First-principles data

Formula; Symmetry; System; Theory; Result; expt.
Re3N; P-6m2; (11-20) surface, 7.0 Å film; PBEsol; density of states within about 0.2 eV of the Fermi level 0.781 states/eV per atom; -
CsCl-type AgSc; -; -; LDA; "density of states within about 0.2 eV of the Fermi level 0.864 states/eV per atom; mean Fermi velocity 4.338 10⁵ m/s; Drude plasma energy (mean over directions) 5.019 eV; resistivity times mean free path, ρλ (mean over directions) 9.950 10⁻¹⁶ Ω m²"; -
monoclinic GeSi2N4; Pm; neutral Ge-site vacancy (VGe) (site 1 of 2), 28 atoms per supercell; mBJ; largest spin moment on one atom 0.613 μB; -
trigonal FeMnZr; P-3m1; -; r2SCAN; formation energy -0.2 eV per atom; -
MnFeCoNi; Pmm2; +1.6% uniaxial strain along [100]; PBEsol; net magnetic moment 0.0 μB per atom; unstrained MnFeCoNi (fcc, Fm-3m): saturation moment per atom = 0.19 μB (as-cast, not at 0 K)
Hf3AlN; Cmcm; -; r2SCAN; "density 11.52 g/cm³; energy above competing phases -35 meV/atom; cohesive energy 6.54 eV/atom; states at Fermi level 0.46 per eV per atom"; Hf3AlN (phase not stated): density = 11.2 g/cm³ (ceramic)
β-Li3N; P63/mmc; -1.5% uniaxial strain along [1-100]; PBEsol; "shear modulus (Hill average) 49.44 GPa; Young's modulus (Hill average) 120.3 GPa; energy relative to the unstrained cell 0.738 meV/atom; uniaxial stress, positive in tension -1.902 GPa; Poisson's ratio (Hill average) 0.217"; -
rhombohedral Cd4KP3; R-3m; -; r2SCAN, of the electrons alone, at long wavelengths; "refractive index 3.194; birefringence 0.732"; -
rhombohedral MoAl3O6; R3; -; r2SCAN+U; "density 4.82 g/cm³; energy above competing phases 72 meV/atom"; -
NiCu2Zn3; P-3m1; -; r2SCAN; "density 8.71 g/cm³; energy above competing phases 11 meV/atom; cohesive energy 2.96 eV/atom; states at Fermi level 0.33 per eV per atom"; -
trigonal Ga3NP2; P3m1; -; PBEsol; lowest optical phonon at the zone centre (negative if imaginary) 69.97 cm⁻¹; -
monoclinic ordered W0.25Mo0.75; P2/m; -; PBEsol; volume 15 Å³ per atom; -
orthorhombic FeTa2; Fddd; -; PBE; "density 14.65 g/cm³; cohesive energy 7.18 eV/atom; states at Fermi level 1.23 per eV per atom"; -
trigonal Zn4Li5; P-3m1; -; r2SCAN; "density 3.76 g/cm³; energy above competing phases 6 meV/atom; cohesive energy 1.71 eV/atom; states at Fermi level 0.30 per eV per atom"; -
Zr2CSe MAX phase; P6_3/mmc; -; PBEsol; formation energy -1.3 eV per atom; -
tetragonal Nb2Si2C3; I4/mmm; -; PBE; density of states within about 0.2 eV of the Fermi level 0.506 states/eV per atom; -